DFT results

tetragonal TaMo$_4$Si$_3$ (space group I4/mcm) by r²SCAN => resistivity–mean free path product along the worst axis 21.8 ×10⁻¹⁶ Ω m²
Zr3NiRh2Al3 (space group P-62m) by r²SCAN => resistivity–mean free path product along the worst axis 52.5 ×10⁻¹⁶ Ω m²
tetragonal CaRhGaGe$_2$ (space group I-4m2) by r²SCAN => resistivity–mean free path product along the worst axis 30.3 ×10⁻¹⁶ Ω m²
In3Ga (space group Pmmn) by r²SCAN => resistivity–mean free path product along the worst axis 13.0 ×10⁻¹⁶ Ω m²
monoclinic La$_4$BiPTe$_2$ (space group P2/m) by r2SCAN+rVV10 => resistivity–mean free path product along the worst axis 31.6 ×10⁻¹⁶ Ω m²
orthorhombic Mg$_3$In$_{13}$ (space group Amm2) by r²SCAN => resistivity–mean free path product along the worst axis 13.3 ×10⁻¹⁶ Ω m²
PrNi2Si2 (space group I4/mmm) by r²SCAN => resistivity–mean free path product along the worst axis 12.1 ×10⁻¹⁶ Ω m²
monoclinic W$_2$RhPt$_2$ (space group C2/m) by r²SCAN => resistivity–mean free path product along the worst axis 16.7 ×10⁻¹⁶ Ω m²
TmFe4Ge2 (space group Pnnm) by r²SCAN => resistivity–mean free path product along the worst axis 22.6 ×10⁻¹⁶ Ω m², transport spin polarization P$_t$ 44 %
orthorhombic FeIr (space group Pnma) by r²SCAN => resistivity–mean free path product along the worst axis 28.1 ×10⁻¹⁶ Ω m²
tetragonal La$_2$MnAu$_3$Ge$_4$ (space group P-4m2) by r²SCAN => resistivity–mean free path product along the worst axis 63.7 ×10⁻¹⁶ Ω m², transport spin polarization P$_t$ 55 %
La4Sb2AsN2 (space group C2/m) by r2SCAN+rVV10 => resistivity–mean free path product along the worst axis 190 ×10⁻¹⁶ Ω m²
tetragonal SrPdPtGe$_2$ (space group P4/nmm) by r²SCAN => resistivity–mean free path product along the worst axis 39.6 ×10⁻¹⁶ Ω m²
orthorhombic Cr$_6$RuIr$_5$ (space group Immm) by r²SCAN => resistivity–mean free path product along the worst axis 9.19 ×10⁻¹⁶ Ω m²
monoclinic Gd$_2$B$_5$ (space group P2$_1$/c) by r²SCAN => resistivity–mean free path product along the worst axis 75.3 ×10⁻¹⁶ Ω m²
tetragonal Mn$_2$Fe$_2$Co$_2$GaAl (space group P-4m2) by r²SCAN => resistivity–mean free path product along the worst axis 14.9 ×10⁻¹⁶ Ω m², transport spin polarization P$_t$ 88 %
orthorhombic BaAg$_3$Al$_2$ (space group Cmcm) by r²SCAN => resistivity–mean free path product along the worst axis 26.5 ×10⁻¹⁶ Ω m²
monoclinic SrRuZn$_3$ (space group C2/m) by r²SCAN => resistivity–mean free path product along the worst axis 86.9 ×10⁻¹⁶ Ω m²
orthorhombic YZrAg$_6$ (space group Pmm2) by r²SCAN => resistivity–mean free path product along the worst axis 26.2 ×10⁻¹⁶ Ω m²
monoclinic SrPd$_8$P$_2$ (space group C2/m) by r²SCAN => resistivity–mean free path product along the worst axis 28.4 ×10⁻¹⁶ Ω m²
monoclinic Hf$_2$ZrNi$_3$PdAs$_4$ (space group Pm) by r²SCAN => resistivity–mean free path product along the worst axis 213 ×10⁻¹⁶ Ω m²
orthorhombic YScZn (space group Pnma) by r²SCAN => resistivity–mean free path product along the worst axis 105 ×10⁻¹⁶ Ω m²
Sc4RhIr2 (space group R-3m) by r²SCAN => resistivity–mean free path product along the worst axis 16.9 ×10⁻¹⁶ Ω m²
CaLa2Se3 (space group Immm) by r2SCAN+rVV10 => resistivity–mean free path product along the worst axis 27.8 ×10⁻¹⁶ Ω m²